{"compound": "monoclinic Pb6STe5", "space_group": "C2/m", "system": "+2% biaxial strain in the (010) plane", "method": "GFN1-xTB (tight binding)", "strain-induced change in total energy [meV per atom]": 11.50, "mean in-plane stress σ_∥ (positive = tensile) [GPa]": 3.122}